Simulation summary

crystal	space group	system	theory	remark	calculated Eg [eV]
BaP2O4H4	Ccce	-1% uniaxial deformation along [001]	BLYP+D3(BJ)	doubtful: it relaxed to a cell whose proportions differ from the given one's by over 8%	4.6